First-principles data

formula  space group  method  result
RuRh  C2/m  MACE-MPA-0 (machine-learned potential)  unit cell volume 112.7 Å³; number of formula units Z 4; volume per atom 14.09 Å³
LuGa2N3  Imm2  PBEsol  unit cell volume 154.8 Å³; number of formula units Z 2; volume per atom 12.90 Å³
monoclinic Sr4Ni3PdIn4  Pm  SevenNet-l3i5 (machine-learned potential)  unit cell volume 292.6 Å³; number of formula units Z 1
orthorhombic LaYAu3  Cmcm  r2SCAN  unit cell volume 486.6 Å³; number of atoms in the cell 20
monoclinic BaSrBi2O2Se3  Cm  r2SCAN  unit cell volume (Z = 2) 466.7 Å³
LiNi2SbTe2  P63/mmc  r2SCAN  unit cell volume 240.7 Å³; number of atoms in the cell 12
MnSiF6  R-3  r2SCAN  unit cell volume (hexagonal axes) 285.8 Å³; number of formula units Z 3
trigonal ordered Si0.5Ge0.5  P-3m1  PBE  unit cell volume (4 atoms) 87.79 Å³
Ba2TiOS3  Immm  MACE-MPA-0 (machine-learned potential)  unit cell volume 324.0 Å³; number of formula units Z 2
orthorhombic CuCN2  Cmcm  rev-vdW-DF2  unit cell volume (16 atoms) 173.4 Å³; volume per atom 10.84 Å³
beta-In2Se3  -  PBE+D3  unit cell volume (hexagonal axes) 387.1 Å³; number of atoms in the cell 15
CaMgLa2O5  Immm  rSCAN  unit cell volume (Z = 2) 263.9 Å³